SnHf2SiO8 (Cmmm) by r²SCAN => lowest optical phonon at the zone centre (negative if imaginary) 83.96 cm⁻¹, mean linear thermal expansion coefficient at 300 K 3.436 10⁻⁶/K, mean Grüneisen parameter at 300 K 0.917, heat capacity at constant pressure at 300 K 216.6 J/(mol K), entropy at 298.15 K 197.4 J/(mol K)
tetragonal InGa₃P₂As₂ (P4̄m2, #115) by PET-OMAD-S (machine-learned potential) => lowest optical phonon at the zone centre (negative if imaginary) 48.83 cm⁻¹, mean linear thermal expansion coefficient at 300 K 5.344 10⁻⁶/K, mean Grüneisen parameter at 300 K 0.642, heat capacity at constant pressure at 300 K 183.44 J/(mol K), entropy at 298.15 K 256.24 J/(mol K)
orthorhombic InAl₃P₃As (Pmm2, #25) by GGA-PBEsol => lowest optical phonon at the zone centre (negative if imaginary) 70.11 cm⁻¹, mean linear thermal expansion coefficient at 300 K 3.345 10⁻⁶/K, mean Grüneisen parameter at 300 K 0.486, heat capacity at constant pressure at 300 K 172.48 J/(mol K), entropy at 298.15 K 205.28 J/(mol K)
Ta3Al5 (Cmmm) by GGA-PBEsol => lowest optical phonon at the zone centre (negative if imaginary) 94.52 cm⁻¹, mean linear thermal expansion coefficient at 300 K 8.372 10⁻⁶/K, mean Grüneisen parameter at 300 K 1.590, heat capacity at constant pressure at 300 K 184.88 J/(mol K), entropy at 298.15 K 221.84 J/(mol K)